Formula, Symmetry, Theory, Main EELS peak energy (TDDFT) [eV]
vanadium disulfide, I-42d, time-dependent r²SCAN, 20.6
Ba2Al3BS8, Pm, time-dependent r²SCAN, 21.3